{"formula": "NiCo2Mo3", "sg": "P-6m2", "xc": "DFT-HSE06", "remark": "another spin order may be lower", "total magnetic moment per formula unit [μB]": 3.14}
{"formula": "Rb2BiTaO6", "sg": "Fm-3m", "xc": "r²SCANh", "total magnetic moment per formula unit [μB]": 0.00}